Simulation summary

Formula, Method, Remark, Vibrational thermal conductivity at 300 K [W/(m K)]
"Co–Fe–Zr–B glass (64 at.% Co, 12 at.% Fe, 9 at.% Zr and 15 at.% B)", r2SCAN meta-GGA, a learned potential made the glass; this method failed its lab check, 0.84
"Fe–Nb–Ge–B glass (69 at.% Fe, 7 at.% Nb, 6 at.% Ge and 18 at.% B)", r2SCAN meta-GGA, a learned potential made the glass; this method failed its lab check, 0.84
amorphous Co51B25Cr16Al8, r2SCAN meta-GGA, a learned potential made the glass; this method failed its lab check, 0.86
amorphous Fe59P23W11Nb7, r2SCAN meta-GGA, a learned potential made the glass; this method failed its lab check, 0.62
"Fe–B–C glass (67 at.% Fe, 28 at.% B and 5 at.% C)", r2SCAN meta-GGA, a learned potential made the glass; this method failed its lab check, 0.84